## Cu1 F6 Pt1 (P1̄)
DFT-HSE06 results
E_f: -1.61 eV/atom